Q: What does r2SCAN+U give for monoclinic Li2FeSiO4 (#14)?
A: The elastic shear modulus is 46.1 GPa, the tensile modulus is 119 GPa, the Poisson ratio (ν) is 0.29, the mass density is 3.22 g/cm^3, the bulk modulus under hydrostatic loading is 89.1 GPa and the Ranganathan–Ostoja-Starzewski anisotropy index is 0.43.

Task: estimate the r²SCAN result for tetragonal Sc2CoAl4Si2 (#139).
Answer: elastic shear modulus 73.1 GPa, tensile modulus 179 GPa, Poisson ratio (ν) 0.23, mass density 3.52 g/cm^3, bulk modulus under hydrostatic loading 109 GPa and Ranganathan–Ostoja-Starzewski anisotropy index 0.12

Q: What does r²SCAN give for tetragonal TiPd3Zn2 (#123)?
A: The elastic shear modulus is 61.9 GPa, the tensile modulus is 165 GPa, the Poisson ratio (ν) is 0.33, the mass density is 9.55 g/cm^3, the bulk modulus under hydrostatic loading is 164 GPa and the Ranganathan–Ostoja-Starzewski anisotropy index is 0.91.

Q: What does r²SCAN give for tetragonal Ti2MnNiPt2Ga2 (#115)?
A: The elastic shear modulus is 51.1 GPa, the tensile modulus is 138 GPa, the Poisson ratio (ν) is 0.35, the mass density is 10.8 g/cm^3, the bulk modulus under hydrostatic loading is 155 GPa and the Ranganathan–Ostoja-Starzewski anisotropy index is 1.2.

Task: estimate the r²SCAN result for V3Mn3C4 (C2/m).
Answer: elastic shear modulus 128 GPa and tensile modulus 302 GPa

Task: estimate the r²SCAN result for monoclinic CaNi3P2 (#12).
Answer: elastic shear modulus 72.4 GPa, tensile modulus 184 GPa, Poisson ratio (ν) 0.27, mass density 5.62 g/cm^3, bulk modulus under hydrostatic loading 131 GPa and Ranganathan–Ostoja-Starzewski anisotropy index 0.25

Task: estimate the r²SCAN result for hexagonal Sc2Fe3Ru (#194).
Answer: elastic shear modulus 63 GPa

Task: estimate the r²SCAN result for Na2Cd2TeO6 (C2/m).
Answer: elastic shear modulus 32.9 GPa, tensile modulus 85.0 GPa, Poisson ratio (ν) 0.29, mass density 5.46 g/cm^3, bulk modulus under hydrostatic loading 56.5 GPa and Ranganathan–Ostoja-Starzewski anisotropy index 3.3

Q: What does r²SCAN give for tetragonal Sc5Co4Zn (#123)?
A: The elastic shear modulus is 60.4 GPa, the tensile modulus is 149 GPa, the Poisson ratio (ν) is 0.23, the mass density is 5.40 g/cm^3, the bulk modulus under hydrostatic loading is 93.6 GPa and the Ranganathan–Ostoja-Starzewski anisotropy index is 0.00.

Task: estimate the r2SCAN+rVV10 result for cubic Lu4C3 (#220).
Answer: elastic shear modulus 49 GPa and tensile modulus 127 GPa

Q: What does r²SCAN give for trigonal V6C2N (#162)?
A: The elastic shear modulus is 147 GPa, the tensile modulus is 373 GPa, the Poisson ratio (ν) is 0.27, the mass density is 5.98 g/cm^3, the bulk modulus under hydrostatic loading is 273 GPa and the Ranganathan–Ostoja-Starzewski anisotropy index is 0.13.

Q: What does r²SCAN give for hexagonal Ca2PdCuSb2 (#187)?
A: The elastic shear modulus is 29.1 GPa, the tensile modulus is 75.1 GPa, the Poisson ratio (ν) is 0.29, the mass density is 5.63 g/cm^3, the bulk modulus under hydrostatic loading is 53.5 GPa and the Ranganathan–Ostoja-Starzewski anisotropy index is 0.52.